{"compound": "Ni2S2SeSn", "space_group": "C2/m", "method": "DFT-r2SCAN", "unit-cell volume [Å³]": 428.7, "number of formula units Z": 4}